First-principles data

amorphous Si3N4, Se on N's site, mean over sites
functional: HSE06 hybrid DFT
remark: this method failed its lab check in oxides; a learned potential made the glass; only 2 of 6 sites gave a value
effective Hubbard correlation energy U of the defect in the +1 charge state: 2.16 eV

amorphous O-La (40 at.% La, balance O), substitutional Ru on the La site (Ru_La), mean over sites
functional: HSE06 hybrid DFT
remark: this method failed its lab check; a learned potential made the glass
effective Hubbard correlation energy U of the defect in the +2 charge state: 1.41 eV
effective Hubbard correlation energy U of the defect in the +1 charge state: 0.35 eV
effective Hubbard correlation energy U of the defect in the 0 charge state: 0.59 eV